Simulation summary

| formula | symmetry | theory | result |
|---|---|---|---|
| SrNiPdSi | P63mc | PBEsol | conventional cell volume (Z = 2) 155.4 Å³ |
| WSrO4 | #141 | r2SCAN+rVV10 | conventional cell volume (Z = 4) 400.3 Å³ |